DFT results

| crystal | symmetry | theory | result |
|---|---|---|---|
| vanadium ruthenium cobalt silicide VRuCoSi₃ | Pmm2 | PET-OMat-S (machine-learned potential) | volume of the unit cell 85.50 Å³; number of formula units Z 1 |
| CuGePSe | R3m | r2SCAN meta-GGA | volume of the unit cell (hexagonal axes) 244.0 Å³; number of atoms in the cell 12 |
| Cs3VO2S2 | Imm2 | r2SCAN meta-GGA | volume of the unit cell (16 atoms) 511.2 Å³; volume per atom 31.95 Å³ |
| Sr₂Ag₂MgO₂Se₂ | I4/mmm | DFT (PBEsol) | volume of the unit cell 321.8 Å³; number of atoms in the cell 18 |
| TiReS₂Se₂ | P3m1 | rev-vdW-DF2 | volume of the unit cell 117.5 Å³; number of atoms in the cell 6; volume per atom 19.59 Å³ |
| PbAu2S2 | C2/c | optB86b-vdW | volume of the unit cell (Z = 4) 485.2 Å³ |
| tin strontium hafnium oxide SnSrHf₂O₆ | P4/mmm | SevenNet-0 (machine-learned potential) | volume of the unit cell (Z = 1) 142.2 Å³ |
| cesium mercury tin sulfide Cs₂HgSnS₄ | C2/m | r2SCAN+rVV10 | volume of the unit cell 1071 Å³; number of atoms in the cell 32; volume per atom 33.46 Å³ |
| BeCuAgSnTe₄ | I-4 | HSE06 hybrid DFT | volume of the unit cell 458.3 Å³; number of atoms in the cell 16; volume per atom 28.64 Å³ |
| molybdenum carbide Mo₃C₂ | Pmn2₁ | r2SCAN meta-GGA | volume of the unit cell (Z = 2) 116.5 Å³ |
| Sr-Pt-In compound Sr₃Pt₂In₃ | C2/m | r2SCAN meta-GGA | volume of the unit cell 457.3 Å³; number of atoms in the cell 16 |
| LiGdPt4 | F-43m | r2SCAN meta-GGA | volume of the unit cell (24 atoms) 427.0 Å³ |